{"compound": "Ir2Si3Te3", "space_group": "R-3", "method": "r2SCAN+D4", "total magnetic moment [μB per formula unit]": 0.00}
{"compound": "InMnF4", "space_group": "P-43m", "method": "revPBE", "total magnetic moment [μB per formula unit]": 0.00}
{"compound": "indium monosulfide", "space_group": "I4/mmm", "method": "r²SCAN", "total magnetic moment [μB per formula unit]": 0.00}
{"compound": "Sm2Fe15Co2", "space_group": "Cm", "method": "r²SCAN", "remark": "4f moments left out", "total magnetic moment [μB per formula unit]": 41.59}
{"compound": "GaAlN2", "space_group": "P3m1", "method": "HSE", "total magnetic moment [μB per formula unit]": 0.00}
{"compound": "LuFe2Co3", "space_group": "P6/mmm", "method": "GGA-PBE", "total magnetic moment [μB per formula unit]": 9.04}
{"compound": "Rb3Na2OsO6", "space_group": "C2/m", "method": "r²SCAN", "total magnetic moment [μB per formula unit]": 1.00}
{"compound": "Sr10CoFe4Mo5O30", "space_group": "P1", "method": "r2SCAN+U", "total magnetic moment [μB per formula unit]": 13.0}
{"compound": "La2YIr", "space_group": "Pnma", "method": "r²SCAN", "total magnetic moment [μB per formula unit]": 0.4}
{"compound": "SnO2", "space_group": "Pbca", "method": "r2SCAN+rVV10", "total magnetic moment [μB per formula unit]": 0.00}
{"compound": "Sc9In2Al", "space_group": "P4/mmm", "method": "r²SCAN", "total magnetic moment [μB per formula unit]": 5.51}
{"compound": "MgScTe2", "space_group": "P-3m1", "method": "r²SCAN", "total magnetic moment [μB per formula unit]": 0.00}